DFT results

MgSc2Se (space group R-3m) by DFT-PBEsol -> unit cell volume (hexagonal axes) 268.0 Å³, number of atoms in the cell 12, volume per atom 22.33 Å³
Bi3F4Se4Y (space group P3m1, no. 156) by HSE06+D3(BJ) -> unit cell volume (Z = 1) 245.2 Å³
Lu2NiO5 (space group C2/m, no. 12) by r2SCAN+U -> cell volume 382.1 Å³, number of atoms in the cell 32, volume per atom 11.94 Å³
ordered GaP0.5As0.5 (space group Cm, no. 8) by AM05 -> volume of the conventional unit cell (16 atoms) 350.0 Å³
Nb6PdPt (space group Pm-3, no. 200) by DFT-PBEsol -> volume of the conventional unit cell (Z = 1) 134.8 Å³
Be5Cu15Mg13 (space group Cm, no. 8) by DFT (r2SCAN) -> unit-cell volume 922.7 Å³, number of atoms in the cell 66
Cd2IP (space group R3m, no. 160) by CHGNet 0.3.0 (machine-learned potential) -> unit cell volume (hexagonal axes, Z = 3) 414.5 Å³, volume per atom 34.54 Å³
Mo3ReSSe7 (space group P3m1, no. 156) by rVV10 -> unit cell volume (12 atoms) 250.6 Å³
nickeline (nickel arsenide) by DFT-PBE -> unit cell volume 58.19 Å³, number of formula units Z 2
Sc2O3 (space group Fddd) by DFT-PBE -> conventional cell volume (Z = 16) 1039 Å³
CdMnNi6 (space group P4/mmm, no. 123) by SevenNet-l3i5 (machine-learned potential) -> unit-cell volume (Z = 1) 95.21 Å³
Ni4O5Zn (space group C2/m, no. 12) by DFT (r2SCAN) -> conventional cell volume (Z = 2) 183.2 Å³
Y4PdCu2Zn (space group R-3m) by DFT-PBEsol -> unit cell volume (hexagonal axes) 496.7 Å³, number of atoms in the cell 24, volume per atom 20.70 Å³
Ga3O10Sc3Zn (space group P2/m, no. 10) by DFT (r2SCAN) -> unit cell volume (Z = 2) 377.7 Å³
HfTaN2 (space group P63/mmc) by DFT (r2SCAN) -> unit-cell volume 88.40 Å³, number of formula units Z 2, volume per atom 11.05 Å³
rutile MgF2 (space group P42/mnm) by DFT-PBEsol -> unit cell volume (6 atoms) 65.90 Å³
Al2SSeTe (space group Cc, no. 9) by DFT (LDA) -> volume of the unit cell 511.3 Å³, number of atoms in the cell 20
Mo4SSe7 (space group P3m1, no. 156) by PBE+D3(BJ) -> conventional cell volume 232.9 Å³, number of formula units Z 1
BMnO4Pb (space group Pnma, no. 62) by DFT (r2SCAN) -> unit-cell volume (28 atoms) 347.8 Å³
B4InN3P2 (space group Imm2, no. 44) by MS0 -> unit cell volume (Z = 2) 201.6 Å³
AsCsS2Y2 (space group P-3m1, no. 164) by r2SCAN+rVV10 -> unit-cell volume 164.0 Å³, number of formula units Z 1
CaGaNi2 (space group P63/mmc, no. 194) by DFT (LDA) -> cell volume V (Z = 2) 133.4 Å³
titanium monosulfide (TiS) (space group P-6m2, no. 187) by DFT (r2SCAN) -> volume of the unit cell (2 atoms) 29.67 Å³
H6LaRh (space group R-3m, no. 166) by MACE-MPA-0 (machine-learned potential) -> unit-cell volume (hexagonal axes) 226.7 Å³, number of atoms in the cell 24, volume per atom 9.444 Å³
CaAuZn2 (space group R3m) by DFT-PBEsol -> conventional cell volume (hexagonal axes) 248.4 Å³, number of atoms in the cell 12, volume per atom 20.70 Å³
In5GaN2Bi4 (space group C2) by r2SCAN+SOC -> unit cell volume 656.8 Å³, number of atoms in the cell 24, volume per atom 27.37 Å³
B2 RhAl (space group Pm-3m) by MACE-MPA-0 (machine-learned potential) -> unit cell volume 27.03 Å³, number of formula units Z 1
O6SW (space group P4/mmm, no. 123) by DFT-PBEsol -> volume of the conventional unit cell (Z = 1) 89.99 Å³
CoCu3Ni (space group Imm2, no. 44) by DFT (r2SCAN) -> unit cell volume (10 atoms) 111.7 Å³, volume per atom 11.17 Å³
Zr2VMo3N6 (space group P312) by PET-OMat-S (machine-learned potential) -> unit cell volume 127.4 Å³, number of atoms in the cell 12
Al5AsNP3 (space group Imm2, no. 44) by DFT-PBEsol -> unit cell volume 366.2 Å³, number of atoms in the cell 20
Ni8SiGe3 (space group P-6m2) by SevenNet-l3i5 (machine-learned potential) -> unit cell volume 139.4 Å³, number of formula units Z 1